Simulation summary

When lenaite (AgFeS2) is calculated with r²SCAN and HSE06, the static dielectric constant is 11. We ran r²SCAN on LaNbO4 [#13] and found that its static dielectric constant is 18. In experiments on LaNbO4 (C2/c), the static permittivity is 20 (ceramic, at microwave frequency). When MgCoP4O12 [C2/c] is calculated with r²SCAN+U and HSE06, the static dielectric constant is 6. When AlVO4 [#63] is calculated with r²SCAN, the static dielectric constant is 9. When Li4HF3 [Pm-3m] is calculated with AM05, the static dielectric constant is 10. When SnC [#156] is calculated with GGA-PBEsol (remark: doubtful), the static dielectric constant is 14. When LiScAlBiO6 [#146] is calculated with r²SCAN, the static dielectric constant is 14. When Hf2Ni2AlBi [#122] is calculated with r²SCAN, the static dielectric constant is 26. When CaMgO2 [#59] is calculated with r²SCAN, the static dielectric constant is 27. We ran r²SCANh on monoclinic CaGa2O4 and found that its static dielectric constant is 10. As measured, CaGa2O4 (phase not stated) has a static permittivity of 10.6 (ceramic, microwave frequency, sintered at 1275 C). We ran r²SCAN on NaBa4Sc2B8O18ICl2 [P42nm] and found that its static dielectric constant is 9. We ran r²SCAN+U and HSE06 on Na2TiCl4 [Pbam] and found that its static dielectric constant is 6. We ran GGA-PBEsol on alpha-Ga4GeO8 and found that its static dielectric constant is 11. We ran r²SCAN on CaHfN2 [#166] and found that its static dielectric constant is 63. When brown phase BaNd2CuO5 is calculated with RPBE, the static dielectric constant is 32. Measurements on it find a static permittivity of 22.1 (ceramic, microwave frequency). We ran r²SCAN and r²SCAN+rVV10 on SrSe2F10 [#15] and found that its static dielectric constant is 8.